First-principles data

Formula & Symmetry & Functional & Unit cell volume [Å³] & Number of atoms in the cell & Volume per atom [Å³] \\
\hline
monoclinic PbHfO$_3$ & C2/m, monoclinic & PET-MAD-S 1.6 (machine-learned potential) & 303.7 & 20 & 15.18 \\